DFT results

Nb6C2ON3 in Cm, no. 8 | DFT-HSE06 | unit-cell volume 275.8 Å³ | number of formula units Z 2
double perovskite barium magnesium tungstate in Fm-3m, no. 225 | DFT-r2SCAN | unit-cell volume 534.0 Å³ | number of atoms in the cell 40
CaU2TeO10 in P1, no. 1 | DFT-r2SCAN | unit-cell volume 215.3 Å³ | number of formula units Z 1 | volume per atom 15.38 Å³
AgNiCoO4 in Pmn21 | HSEsol | unit-cell volume (14 atoms) 159.6 Å³ | volume per atom 11.40 Å³
ruthenium trioxide (RuO3) in P21/c, no. 14 | r²SCAN+rVV10 | unit-cell volume (80 atoms) 885.6 Å³
La2GaGe2 in Cmcm, no. 63 | DFT-r2SCAN | unit-cell volume (Z = 4) 499.6 Å³ | volume per atom 24.98 Å³
Mn2Co2PtNi3 in C2/m, no. 12 | DFT-PBEsol (remark: not the ground state) | unit-cell volume 183.0 Å³ | number of formula units Z 2
TiNbRe2 in C2/m, no. 12 | LAK | unit-cell volume 128.8 Å³ | number of formula units Z 2
HfTi2SiC4 in P3m1, no. 156 | DFT-PBEsol | unit-cell volume 102.3 Å³ | number of formula units Z 1
Ga2Sn2S5 in Pna21, no. 33 | B3LYP | unit-cell volume (36 atoms) 962.6 Å³
InGeO3 in P-31m, no. 162 | DFT-HSE06 | unit-cell volume 145.9 Å³ | number of atoms in the cell 10
Al3VO4Cl4 in Fmm2 | BEEF-vdW | unit-cell volume 780.4 Å³ | number of formula units Z 4
MgHg3S2Se2 in R3m | MACE-MPA-0 (machine-learned potential) | unit-cell volume (hexagonal axes) 673.5 Å³ | number of formula units Z 3
PbMgSSe in C2/m, no. 12 | DFT-r2SCAN | unit-cell volume 460.9 Å³ | number of atoms in the cell 16
tin sesquioxide (Sn2O3) in P21/c, no. 14 | DFT-r2SCAN | unit-cell volume (20 atoms) 307.8 Å³
Cu3ScS3 in R-3, no. 148 | DFT-r2SCAN | unit-cell volume (hexagonal axes, 42 atoms) 682.1 Å³
Zn2SnSe2S2 in P2, no. 3 | DFT-PBEsol | unit-cell volume 162.5 Å³ | number of atoms in the cell 7
BaWO3F2 in Pm, no. 6 | DFT-r2SCAN | unit-cell volume (Z = 2) 233.7 Å³
Lu2CN2O2 in P-3m1, no. 164 | DFT-r2SCAN | unit-cell volume (7 atoms) 91.60 Å³
gupeiite (triiron silicide) | DFT-r2SCAN | unit-cell volume 177.6 Å³ | number of atoms in the cell 16
La2OSe2 in Ibam, no. 72 | TM | unit-cell volume 479.9 Å³ | number of formula units Z 4
Ca2SbI in R-3m | DFT-HSE06 | unit-cell volume (hexagonal axes) 422.7 Å³ | number of atoms in the cell 12 | volume per atom 35.22 Å³
V4Cr in R-3m | DFT-r2SCAN | unit-cell volume (hexagonal axes) 192.4 Å³ | number of formula units Z 3 | volume per atom 12.83 Å³
CoCuPt8 in Cmmm, no. 65 | DFT-r2SCAN | unit-cell volume (20 atoms) 292.0 Å³
Ba2MnGaSe5 in Cmc21, no. 36 | r²SCAN+rVV10 | unit-cell volume (36 atoms) 987.1 Å³
tetragonal Ruddlesden-Popper Sr3Hf2O7 in I4/mmm | DFT-PBE | unit-cell volume 360.8 Å³ | number of formula units Z 2 | volume per atom 15.03 Å³
HfSi3C4 in P3m1 | DFT-PBEsol | unit-cell volume (Z = 1) 92.96 Å³ | volume per atom 11.62 Å³
NaGdSe2 in R-3m, no. 166 | DFT-r2SCAN | unit-cell volume (hexagonal axes, Z = 3) 313.6 Å³
ThSiTe in Cmmm, no. 65 | r²SCAN+rVV10 | unit-cell volume 357.7 Å³ | number of atoms in the cell 12
Pt2Bi5 in C2/c | r²SCAN+rVV10 | unit-cell volume (Z = 4) 755.2 Å³
hafnium silicon selenide (HfSiSe) in P4/nmm, no. 129 | PET-OMAD-S+D3(BJ) (machine-learned potential) | unit-cell volume (Z = 2) 101.9 Å³
Rb3PdC2F in P4/mmm | r²SCAN+rVV10 | unit-cell volume 180.1 Å³ | number of atoms in the cell 7 | volume per atom 25.73 Å³